{"formula": "Ti₂NbPd₈", "sg": "C2/m", "xc": "DFT-PBEsol", "cell volume [Å³]": 326.5, "number of atoms in the cell": 22, "volume per atom [Å³]": 14.84}